Simulation summary

crystal; space group; theory; result
cubic HfW; #227; LDA; unit cell volume (Z = 8) 276.8 Å³
MgLi2SnS4; I-42m; r2SCAN; unit cell volume (16 atoms) 351.5 Å³